* AgSbSn (space group Pmc21): DFT-PBEsol energy of formation 0.03 eV/atom
* Ba3Mo2O8 (space group No. 5): r2SCAN+U energy of formation -2.65 eV/atom
* Pd2Cu3Au (space group No. 123): DFT-r2SCAN energy of formation -0.12 eV/atom
* Hf2MoRu (space group P4/mmm): DFT-HSE06 (remark: doubtful: it includes the strain energy of another functional's geometry) energy of formation -0.45 eV/atom
* TiMoCu6 (space group No. 123): vdW-DF-cx (remark: doubtful: it includes the strain energy of another functional's geometry) energy of formation 0.20 eV/atom
* Na3LiHf2Se6 (space group No. 12): DFT-r2SCAN energy of formation -1.54 eV/atom
* Rb2AgSrCl5 (space group No. 36): r2SCAN+rVV10 energy of formation -2.13 eV/atom
* Ag4BiF7 (space group No. 12): r2SCAN+rVV10 energy of formation -1.52 eV/atom
* Sc2MgSiC (space group No. 123): DFT-r2SCAN energy of formation -0.57 eV/atom
* Zr2Pd4Cu3 (space group No. 12): DFT-r2SCAN energy of formation -0.51 eV/atom
* Ag2Te3 (space group No. 43): r2SCAN+rVV10 energy of formation 0.06 eV/atom
* schafarzikite (FeSb2O4): r2SCAN+U energy of formation -1.51 eV/atom
* bromellite (BeO): DFT-PBEsol energy of formation -2.81 eV/atom; vs experiment: formation enthalpy -145.4 kcal/mol, or -3.153 eV/atom (α, 298 K)
* La2AuTe (space group No. 166): r2SCAN+rVV10 energy of formation -1.27 eV/atom
* SnHfSi2O7 (space group No. 5): r2SCAN+D3(BJ)-ATM energy of formation -2.89 eV/atom
* WMoRuCo3 (space group No. 160): PET-OMat-S (machine-learned potential) energy of formation 0.09 eV/atom